{"formula": "ZrMgN₂", "sg": "I4₁/amd", "case": "S-for-N substitution, in the growth that favours it most", "xc": "r2SCAN with HSE06 band edges", "E_form at the VBM (q = +1) [eV]": 0.55, "E_form at the VBM (q = 0) [eV]": 2.14}
{"formula": "BaMg(CO₃)₂ (barium magnesium carbonate)", "sg": "R3̄", "case": "Li-for-Mg substitution, in the growth that favours it most", "xc": "r2SCAN with HSE06 band edges", "remark": "further charges may be stable", "E_form at the VBM (q = 0) [eV]": 1.06, "E_form at the VBM (q = -1) [eV]": 2.50}
{"formula": "orthorhombic lithium hexafluoroaluminate", "case": "O-for-F substitution, site 4a at 0.01 0.41 0.66, in the growth that favours it most", "xc": "r2SCAN with HSE06 band edges", "E_form at the VBM (q = +1) [eV]": 0.01, "E_form at the VBM (q = 0) [eV]": 2.02, "E_form at the VBM (q = -1) [eV]": 6.51}
{"formula": "NaBr·2H2O", "sg": "P21/c", "case": "O vacancy, site 4e at 0.21 0.69 0.83, in the growth that favours it most", "xc": "r2SCAN+rVV10 with HSE06 band edges", "remark": "further charges may be stable", "E_form at the VBM (q = +2) [eV]": -0.36, "E_form at the VBM (q = 0) [eV]": 1.70}
{"formula": "In₃AsSe₆", "sg": "P1̄", "case": "vacancy on the Se sublattice, site 2i at 0.26 0.95 0.09, in the growth that favours it most", "xc": "r2SCAN+rVV10 with HSE06 band edges", "remark": "further charges may be stable", "E_form at the VBM (q = +2) [eV]": -0.22, "E_form at the VBM (q = +1) [eV]": 1.05, "E_form at the VBM (q = 0) [eV]": 1.41}
{"formula": "HgMg₄S₅", "sg": "R3m", "case": "Nd-for-Hg substitution, in the growth that favours it most", "xc": "r2SCAN with HSE06 band edges", "remark": "further charges may be stable", "E_form at the VBM (q = +1) [eV]": 0.08, "E_form at the VBM (q = -1) [eV]": 4.33}
{"formula": "MoErO₄Cl", "sg": "C2/m", "case": "S-for-Cl substitution, in the growth that favours it most", "xc": "r2SCAN with HSE06 band edges", "E_form at the VBM (q = +3) [eV]": -1.46, "E_form at the VBM (q = 0) [eV]": 2.05, "E_form at the VBM (q = -1) [eV]": 4.54}
{"formula": "kesterite CZTSe", "case": "Pr-for-Cu substitution, site 2a at 0 0 0, in the growth that favours it most", "xc": "r2SCAN with HSE06 band edges", "remark": "further charges may be stable", "E_form at the VBM (q = +2) [eV]": 1.61, "E_form at the VBM (q = +1) [eV]": 2.37, "E_form at the VBM (q = 0) [eV]": 3.15}
{"formula": "ZnInGaO₄ (indium gallium zinc oxide)", "sg": "R3m", "case": "interstitial Mn atom, in the growth that favours it most", "xc": "r2SCAN with HSE06 band edges", "remark": "further charges may be stable", "E_form at the VBM (q = +4) [eV]": -5.57, "E_form at the VBM (q = +2) [eV]": -3.13}
{"formula": "CdBeGe₂P₄", "sg": "I4̄", "case": "antisite Ge on the Cd sublattice, in the growth that favours it most", "xc": "r2SCAN with HSE06 band edges", "remark": "further charges may be stable", "E_form at the VBM (q = +2) [eV]": -1.14, "E_form at the VBM (q = +1) [eV]": 0.06, "E_form at the VBM (q = 0) [eV]": 1.47}
{"formula": "Bi₂CaO₄", "sg": "C2/m", "case": "Sn-for-Bi substitution, in the growth that favours it most", "xc": "r2SCAN with HSE06 band edges", "E_form at the VBM (q = +1) [eV]": -0.12, "E_form at the VBM (q = -1) [eV]": 3.87}
{"formula": "Na2CuH3", "sg": "Cmce", "case": "interstitial Na, in equilibrium with the phases into which the crystal would decompose", "xc": "r2SCAN with HSE06 band edges", "E_form at the VBM (q = +1) [eV]": -0.36}
{"formula": "BiPdHo", "sg": "F4̄3m", "case": "Sb-for-Bi substitution, in the growth that favours it most", "xc": "r2SCAN with HSE06 band edges", "E_form at the VBM (q = 0) [eV]": 0.03}
{"formula": "IrPTe", "sg": "Pbca", "case": "Ge-for-P substitution, in the growth that favours it most", "xc": "r2SCAN with HSE06 band edges", "E_form at the VBM (q = 0) [eV]": 1.19, "E_form at the VBM (q = -1) [eV]": 1.20}
{"formula": "InCa₃P₃", "sg": "Pnma", "case": "interstitial H atom, in the growth that favours it most", "xc": "r2SCAN with HSE06 band edges", "E_form at the VBM (q = +1) [eV]": 0.22, "E_form at the VBM (q = 0) [eV]": 1.86, "E_form at the VBM (q = -1) [eV]": 2.46}
{"formula": "3C-SiC", "sg": "F-43m", "case": "P on C's site, in the growth that favours it most", "xc": "r2SCAN with HSE06 band edges", "remark": "further charges may be stable", "E_form at the VBM (q = +1) [eV]": -0.12, "E_form at the VBM (q = 0) [eV]": 2.07}
{"formula": "GaInCu₂Te₂Se₂", "sg": "C2", "case": "N-for-Se substitution, in the growth that favours it most", "xc": "r2SCAN+rVV10 with HSE06 band edges", "E_form at the VBM (q = 0) [eV]": 2.59, "E_form at the VBM (q = -1) [eV]": 2.62}
{"formula": "C2H8NNaO6P2", "sg": "P-1", "case": "H vacancy, site 2i at 0.25 0.92 0.98, in equilibrium with the phases into which the crystal would decompose", "xc": "r2SCAN+rVV10 with HSE06 band edges", "E_form at the VBM (q = +1) [eV]": 0.00, "E_form at the VBM (q = 0) [eV]": 2.95, "E_form at the VBM (q = -1) [eV]": 4.18}
{"formula": "KHfS2F", "sg": "P21/m", "case": "S on F's site, in the growth that favours it most", "xc": "r2SCAN with HSE06 band edges", "remark": "further charges may be stable", "E_form at the VBM (q = 0) [eV]": 1.58, "E_form at the VBM (q = -1) [eV]": 2.95}
{"formula": "GaAgSiS₄", "sg": "I4̄", "case": "Mg-for-Ga substitution, in the growth that favours it most", "xc": "r2SCAN with HSE06 band edges", "remark": "further charges may be stable", "E_form at the VBM (q = +1) [eV]": 1.68, "E_form at the VBM (q = 0) [eV]": 1.28, "E_form at the VBM (q = -1) [eV]": 1.88}
{"formula": "NbLaBa₂O₆", "sg": "C2/m", "case": "F-for-O substitution, site 4i at 0.27 0 0.2, in the growth that favours it most", "xc": "r2SCAN with HSE06 band edges", "remark": "further charges may be stable", "E_form at the VBM (q = +1) [eV]": -3.21, "E_form at the VBM (q = 0) [eV]": 1.01}
{"formula": "Ta₆BaO₁₆", "sg": "Amm2", "case": "vacancy on the Ba sublattice, in the growth that favours it most", "xc": "r2SCAN with HSE06 band edges", "remark": "By its imaginary polar vibration the perfect crystal would distort at 0 K, and these numbers are for the undistorted form", "E_form at the VBM (q = +2) [eV]": 2.73, "E_form at the VBM (q = +1) [eV]": 2.82, "E_form at the VBM (q = -1) [eV]": 3.05, "E_form at the VBM (q = -2) [eV]": 3.41}
{"formula": "SrMoN3", "sg": "P1", "case": "O on N's site, site 1a at 0.06 0.11 0.42, in equilibrium with the phases into which the crystal would decompose", "xc": "r2SCAN with HSE06 band edges", "remark": "further charges may be stable", "E_form at the VBM (q = +1) [eV]": -1.01, "E_form at the VBM (q = -1) [eV]": 1.45}
{"formula": "Nb₂Ca₄O₉", "sg": "P2₁/c", "case": "interstitial H atom, in the growth that favours it most", "xc": "r2SCAN with HSE06 band edges", "remark": "further charges may be stable", "E_form at the VBM (q = +1) [eV]": -2.11, "E_form at the VBM (q = -1) [eV]": 6.23}
{"formula": "SbAsO₄", "sg": "P2₁/m", "case": "Si-for-As substitution, in the growth that favours it most", "xc": "r2SCAN+rVV10 with HSE06 band edges", "remark": "further charges may be stable", "E_form at the VBM (q = 0) [eV]": 1.74, "E_form at the VBM (q = -1) [eV]": 2.63}
{"formula": "AlInP₂", "sg": "I4̄2d", "case": "Tb-for-In substitution, in the growth that favours it most", "xc": "r2SCAN with HSE06 band edges", "E_form at the VBM (q = 0) [eV]": 1.70, "E_form at the VBM (q = -1) [eV]": 4.41, "E_form at the VBM (q = -2) [eV]": 7.37}
{"formula": "K2NiF4-type calcium orthogermanate", "case": "interstitial H atom, in the growth that favours it most", "xc": "r2SCAN with HSE06 band edges", "E_form at the VBM (q = +1) [eV]": -1.30, "E_form at the VBM (q = -1) [eV]": 5.65}
{"formula": "MoN₂ (molybdenum dinitride)", "sg": "P6₃/mmc", "case": "C-for-N substitution, in equilibrium with the phases into which the crystal would decompose", "xc": "r2SCAN with HSE06 band edges", "E_form at the VBM (q = 0) [eV]": 1.48, "E_form at the VBM (q = -1) [eV]": 1.51}
{"formula": "pyrite-type iron diselenide", "case": "N-for-Se substitution, in the growth that favours it most", "xc": "r2SCAN with HSE06 band edges", "E_form at the VBM (q = +2) [eV]": 1.35, "E_form at the VBM (q = 0) [eV]": 4.16, "E_form at the VBM (q = -1) [eV]": 5.73}
{"formula": "Sn₇GeO₁₆", "sg": "Immm", "case": "Sb-for-Sn substitution, site 2a at 0 0 0, in the growth that favours it most", "xc": "r2SCAN with HSE06 band edges", "remark": "further charges may be stable", "E_form at the VBM (q = +1) [eV]": -2.93}
{"formula": "hexagonal lanthanum oxide", "case": "Pd-for-La substitution, in the growth that favours it most", "xc": "r2SCAN with HSE06 band edges", "remark": "further charges may be stable", "E_form at the VBM (q = +2) [eV]": -0.22, "E_form at the VBM (q = +1) [eV]": 0.63, "E_form at the VBM (q = 0) [eV]": 2.25, "E_form at the VBM (q = -1) [eV]": 3.61, "E_form at the VBM (q = -2) [eV]": 7.04}
{"formula": "β-Al₂Ca₃N₄", "case": "Li-for-Ca substitution, site 4e at 0 0.1 0.25, in the growth that favours it most", "xc": "r2SCAN with HSE06 band edges", "E_form at the VBM (q = +2) [eV]": 1.67, "E_form at the VBM (q = 0) [eV]": 1.79, "E_form at the VBM (q = -1) [eV]": 2.31}